1. Y2Zn2Al (Cmmm): r²SCAN abs. cross section per particle volume (small sphere in water, 400–700 nm) 19 μm²/μm³, abs. cross section per particle volume (small sphere in water, 700–1350 nm) 7.2 μm²/μm³
2. Mo$_2$TiV (P4/mmm): r²SCAN abs. cross section per particle volume (small sphere in water, 400–700 nm) 11 μm²/μm³, abs. cross section per particle volume (small sphere in water, 700–1350 nm) 4.2 μm²/μm³
3. Ag2AuTe2 (C2/m): r²SCAN+rVV10 abs. cross section per particle volume (small sphere in water, 400–700 nm) 14 μm²/μm³, abs. cross section per particle volume (small sphere in water, 700–1350 nm) 4.5 μm²/μm³
4. MgHf3Ru2 (P4/mmm): r²SCAN abs. cross section per particle volume (small sphere in water, 400–700 nm) 14 μm²/μm³, abs. cross section per particle volume (small sphere in water, 700–1350 nm) 3.2 μm²/μm³
5. AlZn$_5$ (Cmmm): r²SCAN abs. cross section per particle volume (small sphere in water, 400–700 nm) 7.3 μm²/μm³, abs. cross section per particle volume (small sphere in water, 700–1350 nm) 0.28 μm²/μm³
6. B$_5$GaNi$_{12}$ (Immm): r²SCAN abs. cross section per particle volume (small sphere in water, 400–700 nm) 18 μm²/μm³, abs. cross section per particle volume (small sphere in water, 700–1350 nm) 4.4 μm²/μm³
7. Ag$_5$FS$_2$ (Cm): r²SCAN abs. cross section per particle volume (small sphere in water, 400–700 nm) 12 μm²/μm³, abs. cross section per particle volume (small sphere in water, 700–1350 nm) 4.9 μm²/μm³
8. InPd$_3$ (Pmmn): r²SCAN abs. cross section per particle volume (small sphere in water, 400–700 nm) 21 μm²/μm³, abs. cross section per particle volume (small sphere in water, 700–1350 nm) 5.1 μm²/μm³